K2B12H12 (Fm-3) | r2SCAN | formation energy relative to the convex hull 0.0 meV per atom | E_coh 4.41 eV/atom | theoretical density 1.24 g/cm3
spinel ZnFe2O4 | r2SCAN+U | formation energy relative to the convex hull 0.0 meV per atom | theoretical density 5.31 g/cm3; vs measured: density = 5.21 g/cm³ (franklinite)
C8H8F6N2O4S2 (Cc) | r2SCAN+rVV10 | formation energy relative to the convex hull 326 meV per atom | E_coh 4.46 eV/atom | theoretical density 1.93 g/cm3
RbLiSeF6 (P312) | r2SCAN | formation energy relative to the convex hull 100 meV per atom | E_coh 3.48 eV/atom | theoretical density 3.18 g/cm3
BaSi2S5 (Fd-3m) | r2SCAN+rVV10 | formation energy relative to the convex hull 0.0 meV per atom | E_coh 4.69 eV/atom | theoretical density 2.96 g/cm3
NaCa2CeO4 (I4/mmm) | r2SCAN+U | formation energy relative to the convex hull 24 meV per atom | theoretical density 4.42 g/cm3
Na2ZrSi4O11 (C2/c) | r2SCAN | formation energy relative to the convex hull 0.0 meV per atom | E_coh 6.22 eV/atom | theoretical density 2.99 g/cm3; vs measured: density = 2.97 g/cm³ (vlasovite, natural mineral, specific gravity)
CsLiTiO3 (Cmcm) | r2SCAN | formation energy relative to the convex hull 31 meV per atom | E_coh 5.29 eV/atom | theoretical density 3.85 g/cm3
Ho5O4(TeO3)2Cl3 (C2/m) | r2SCAN (remark: 4f levels left out) | formation energy relative to the convex hull 0.0 meV per atom | theoretical density 6.80 g/cm3 | formation enthalpy with spin-orbit coupling -2.936 eV/atom
Sr5Mn3O12F (P63/m) | r2SCAN+U | formation energy relative to the convex hull 4 meV per atom | theoretical density 4.26 g/cm3
SmBiW2O9 (Pnma) | r2SCAN (remark: 4f levels left out) | formation energy relative to the convex hull 4 meV per atom | theoretical density 7.85 g/cm3 | formation enthalpy with spin-orbit coupling -2.455 eV/atom
RbCeTe2 (R-3m) | r2SCAN+rVV10 | formation energy relative to the convex hull 0.0 meV per atom | E_coh 4.21 eV/atom | theoretical density 5.02 g/cm3 | formation enthalpy with spin-orbit coupling -1.657 eV/atom
C13H23BN2 (P21) | r2SCAN+rVV10 | formation energy relative to the convex hull 170 meV per atom | E_coh 4.46 eV/atom | theoretical density 1.25 g/cm3
Mg2Fe7O12 (C2/c) | r2SCAN+U | formation energy relative to the convex hull 0.0 meV per atom | theoretical density 4.72 g/cm3
C8H20CdI4N2 (P2/c) | r2SCAN+rVV10 | formation energy relative to the convex hull 106 meV per atom | E_coh 3.81 eV/atom | theoretical density 2.86 g/cm3 | formation enthalpy with spin-orbit coupling -0.234 eV/atom
Sr2VMoO6 (Cmme) | r2SCAN+U | formation energy relative to the convex hull 19 meV per atom | theoretical density 5.70 g/cm3
Ca2Cu(Te2O4F2)(TeO3)2 (P-1) | r2SCAN | formation energy relative to the convex hull 42 meV per atom | E_coh 4.28 eV/atom | theoretical density 4.53 g/cm3 | formation enthalpy with spin-orbit coupling -1.774 eV/atom
KZnPdCl6 (C2) | r2SCAN+rVV10 | formation energy relative to the convex hull 63 meV per atom | E_coh 2.92 eV/atom | theoretical density 3.01 g/cm3
Mg2Ti3O8 (P63mc) | r2SCAN | formation energy relative to the convex hull 48 meV per atom | E_coh 6.31 eV/atom | theoretical density 3.76 g/cm3
C14H14AgClN4O6 (C2/c) | r2SCAN+rVV10 | formation energy relative to the convex hull 424 meV per atom | E_coh 4.70 eV/atom | theoretical density 2.10 g/cm3
RaGa2Te4 (I422) | r2SCAN+rVV10 | formation energy relative to the convex hull 6 meV per atom | E_coh 3.44 eV/atom | theoretical density 5.73 g/cm3 | formation enthalpy with spin-orbit coupling -0.892 eV/atom
SbAs (P213) | r2SCAN+rVV10 | formation energy relative to the convex hull 50 meV per atom | E_coh 2.89 eV/atom | theoretical density 5.80 g/cm3 | formation enthalpy with spin-orbit coupling 0.043 eV/atom; vs measured: SbAs (allemontite, R-3m): density = 6.277 g/cm³ (calculated from lattice constants, X-ray density)
CrHfF6 (I4/mmm) | r2SCAN+U | formation energy relative to the convex hull 34 meV per atom | theoretical density 4.14 g/cm3 | formation enthalpy with spin-orbit coupling -3.536 eV/atom
CuGeTeO6 (C2/c) | r2SCAN+U | formation energy relative to the convex hull 31 meV per atom | theoretical density 6.15 g/cm3 | formation enthalpy with spin-orbit coupling -1.283 eV/atom